DFT results

crystal; space group; method; strain at the best match to GaN(0001) that keeps its symmetry [%]; smallest cell that fits GaN(0001) within 2% [Å²]; strain at the best simple match to GaN(0001) that keeps its symmetry [%]; strain at the best simple match to GaN(0001) [%]
NaSi5N7; P63mc; r2SCAN meta-GGA; 2.1; 114; 2.1; 2.1